Simulation summary

Calculations on calcium lanthanum gallium oxide (CaLaGaO<sub>4</sub>) [Pnma] with r²SCAN yield a rate of change of the band gap with pressure of 31.9 meV/GPa, a computed change in band gap per unit volumetric strain of -3.65 eV, a computed change in the smallest direct energy gap per unit volumetric strain of -2.54 eV and a bulk modulus B of 114 GPa.
With r²SCAN, we obtain for YPt6Ga [P4/mmm] a modulus of rigidity of 64.6 GPa, an E-modulus of 176 GPa, a Poisson's ratio (μ) of 0.36, a mass per unit volume of 17.2 g/cm^3, a bulk modulus B of 208 GPa and a universal anisotropy index A^U of 0.49.